DFT results

the barium zinc phosphide BaZn5P4 in #160 was studied in r²SCAN+rVV10, where its unit cell volume (hexagonal axes) equals 595.8 Å³ and its number of formula units Z equals 3.

the aluminum tantalum molybdenum oxide AlTaMoO6 in #65 was studied in r²SCAN+rVV10, where its unit cell volume equals 377.6 Å³ and its number of atoms in the cell equals 36.

silicon(IV) oxide in #4 was studied in PET-OMat-S (machine-learned potential), where its unit cell volume (Z = 4) equals 187.5 Å³.

the sodium silver lithium antimonide NaAgLiSb in #186 was studied in DFT-HSE06, where its unit cell volume (8 atoms) equals 177.4 Å³ and its volume per atom equals 22.17 Å³.

lutetium orthoaluminate in #74 was studied in DFT-PBEsol, where its unit cell volume (20 atoms) equals 198.6 Å³.

Within PBE+D3(BJ), the vanadium platinum selenide VPtSe4 in #10 is found to have a unit cell volume (Z = 1) of 120.2 Å³.

Within DFT-r2SCAN, simple cubic elemental antimony is found to have a unit cell volume (1 atom) of 29.50 Å³.

Within r²SCAN+rVV10, the rubidium thallium mercury chloride RbTlHgCl6 in #149 is found to have a unit cell volume of 283.8 Å³, a number of formula units Z of 1 and a volume per atom of 31.53 Å³.

Mo3S3SeTe2 in #8 was studied in HSE06+D3, where its unit cell volume equals 369.8 Å³ and its number of atoms in the cell equals 18.

Within DFT-PBEsol, the tin germanide SnGe in #13 is found to have a unit cell volume of 95.80 Å³ and a number of formula units Z of 2.

Ta2Hf2CN3 in #187 was studied in PET-OMAD-S (machine-learned potential), where its unit cell volume (8 atoms) equals 89.77 Å³ and its volume per atom equals 11.22 Å³.

Within DFT-r2SCAN, the thallium copper zinc oxide TlCuZn2O4 in #121 is found to have a unit cell volume (16 atoms) of 212.2 Å³ and a volume per atom of 13.26 Å³.

Within PET-OMat-S (machine-learned potential), the iridium nickel silicide Ir3NiSi4 in #146 is found to have a unit cell volume (hexagonal axes, Z = 3) of 315.6 Å³.

Within PET-MAD-S 1.6 (machine-learned potential), Zn5S3Se2 in C2 is found to have a unit cell volume of 415.7 Å³ and a number of atoms in the cell of 20.

Within revTPSS, intermetallic CsK4Ba in #164 is found to have a unit cell volume (Z = 1) of 469.0 Å³ and a volume per atom of 78.16 Å³.

Within PET-MAD-S 1.6 (machine-learned potential), rock-salt BaS in Fm-3m is found to have a unit cell volume of 264.6 Å³, a number of atoms in the cell of 8 and a volume per atom of 33.07 Å³.